First-principles data

VZrO₄ (space group Cmmm) | r2SCAN+U | antiferromagnetic transition temperature 15 K | magnetic transition temperature (MFA) 74 K | Weiss temperature 68 K | bandwidth of the spin-wave dispersion 84 meV | max. magnon speed 2.9 km/s
TiLaO₃ (space group R-3c) | r2SCAN+U | antiferromagnetic transition temperature 58 K | magnetic transition temperature (MFA) 78 K | Weiss temperature -81 K | bandwidth of the spin-wave dispersion 46 meV | max. magnon speed 16 km/s [expt.: TiLaO3 (GdFeO3 type, Pnma): Néel temperature = 140 K (approximate)]
IrMgF₆ (space group P312) | r²SCAN | antiferromagnetic transition temperature 6.2 K | magnetic transition temperature (MFA) 18 K | Weiss temperature -16 K | bandwidth of the spin-wave dispersion 9.8 meV | max. magnon speed 6.2 km/s | magnon velocity (minimum) 1.2 km/s
Tl5FeBr8 (space group I-4) | r2SCAN+U+rVV10 | antiferromagnetic transition temperature 18 K | magnetic transition temperature (MFA) 23 K | Weiss temperature -23 K | bandwidth of the spin-wave dispersion 2.4 meV
MoCrAlO₆ (space group P4₂nm) | r2SCAN+U | antiferromagnetic transition temperature 6.1 K | magnetic transition temperature (MFA) 11 K | Weiss temperature -14 K | bandwidth of the spin-wave dispersion 2.3 meV | max. magnon speed 1.3 km/s | magnon velocity (minimum) 0.52 km/s